Crystal	Symmetry	Case	Theory	Remark	Result
antimonene/In2Se3-oct vdW heterojunction	-	-	r2SCAN+rVV10	unreliable, as it has next to no gap	interlayer adhesion energy 13.6 meV/Å²; vertical distance between the layers 3.52 Å; interfacial dipole -0.600 eV
rhombohedral Br3CrHg	R-3, #148	-	r2SCAN+U+rVV10	-	VBM offset between the two spin channels 0.02 eV; opposite-spin conduction band edge above the CBM 1.24 eV
hexagonal Fe3Th7	P6_3mc, #186	-	r2SCAN meta-GGA	-	density of states at the Fermi level 1.03 per eV per atom
hexagonal NiPd	P-6m2, #187	-	PBEsol+DMFT at 600 K with a fixed double counting	-	magnetic-ion contribution to the states at the poorer edge of the DMFT gap (0 if there is no gap or a wide band sets it) 0.00 %
cubic C4SnTi3	Pm-3m, #221	-	r2SCAN meta-GGA	-	magnetic moment 0.00 μ_B/atom
rhombohedral CaCd2Se4Zn	R3m, #160	-	r2SCAN+D3(BJ)	-	min. optical phonon freq. at Γ (imag. as negative) 14.46 1/cm; ε_∞ (isotropic average) 5.714; mean long-wavelength refractive index 2.390
Al2SSe2	I41md	-	DFT-LDA	-	effective mass of electrons 0.36 m_e
orthorhombic manganese(III) phosphate (MnPO4)	Pnma, #62	-	r2SCAN+U	elastically unstable	elastic constant C11 223 GPa; elastic constant C12 67.9 GPa; elastic constant C13 97.6 GPa; elastic constant C22 169 GPa; elastic constant C23 52.7 GPa; elastic constant C33 164 GPa
trigonal ordered Cd0.5Zn0.5Te	P3m1, #156	point defect Cd(i)	r2SCAN+rVV10 with HSE06 band edges	further charges may be stable	unpaired electron count at charge +2 0.00; unpaired electron count at charge +1 1; unpaired electron count at charge 0 0.00
rhombohedral BiCd2O6Sc	R3, #146	-	r2SCAN+D3(BJ)-ATM	-	ε_s 18.1
tetragonal Cu3La2Zn5	P-4m2, #115	-	r2SCAN meta-GGA	-	zz component of the La electric-field-gradient tensor in its principal axis system 3.49 ×10²¹ V/m²; asymmetry parameter of the electric field gradient at La 0.49; modulus of the lanthanum nuclear quadrupole coupling e²Qq/h 17.4 MHz; highest ν_NQR(La) 3.63 MHz
MnPt(110) [P4/mmm] grown on Si3N4(10-10) [P31c]	-	-	r2SCAN+rVV10	this method failed a lab check: work of separation	work of separation per unit area 2.30 J/m2
cubic BaFeO3	-	uniaxial [111] strain of +1.2%	r2SCAN meta-GGA	-	calculated band gap 0.00 eV
monoclinic AsCu2O7V	Cm, #8	-	HSE06 hybrid DFT	-	calculated band gap 3.63 eV
Fm-3m YN(100) on I-4 Cu2ZnSnS4(001)	-	-	r2SCAN+rVV10	-	minimum interfacial distance 1.98 Å
LaAg4	Cmcm	-	SOGGA	-	near-Fermi-level density of states (DOS, window half-width ≈ 0.4 eV) 0.574 states/eV per atom
triclinic C5H11F4N2P	P-1, #2	-	r2SCAN+rVV10	-	C 2p PDOS per atom integrated over occupied states 2.9; normalized first moment of the occupied C 2p projected density of states about the VBM -5.35 eV; H 1s PDOS per atom integrated over occupied states 0.7; normalized first moment of the occupied H 1s projected density of states about the VBM -5.10 eV; P 3p PDOS per atom integrated over occupied states 1.5; normalized first moment of the occupied P 3p projected density of states about the VBM -7.31 eV
orthorhombic GeIrSc (100)	Pnma, #62	-	r2SCAN meta-GGA	-	specific surface energy 1.81 J/m2
alpha-rubidium azide	-	-	r2SCAN shifted to the HSE06 gap	-	photon energy at which the direct absorption coefficient reaches 1 μm⁻¹ 5.83 eV; calculated absorption threshold measured from the band-gap energy 0.29 eV; photon energy at which the direct absorption coefficient reaches 10 μm⁻¹ 5.96 eV; coefficient of direct absorption for 589 nm light 0.00 per μm; ideal PCE at 0.5 μm absorber thickness (direct transitions only) 0.0 %
monoclinic CrO8S2	C2/m, #12	-	r2SCAN+U+rVV10	-	ρλ product along the least favorable axis 621 ×10⁻¹⁶ Ω m²; transport spin polarization P_t 100 %
K2PdSe10	Pbam	-	revTPSS	-	calculated band gap 0.89 eV
orthorhombic GePd3 (010)	Cmcm, #63	outermost layer Pd, subsurface 2 Pd	r2SCAN meta-GGA	-	work function 4.79 eV
cubic Al5La3S12	Ia-3d, #230	-	r2SCAN meta-GGA	-	zz component of the La electric-field-gradient tensor in its principal axis system -5.29 ×10²¹ V/m²; asymmetry parameter of the electric field gradient at La 0.04; modulus of the lanthanum nuclear quadrupole coupling e²Qq/h 26.4 MHz; highest ν_NQR(La) 5.65 MHz; zz component of the S electric-field-gradient tensor in its principal axis system 6.27 ×10²¹ V/m²; asymmetry parameter of the electric field gradient at S 0.63
orthorhombic BST50 (BaSrTi2O6)	Imm2, #44	-	PET-MAD-S 1.6 (machine-learned potential)	-	energy of mixing ΔE_mix (reference states: BaTiO3 and SrTiO3, both in space group Amm2) 9.441 meV atom⁻¹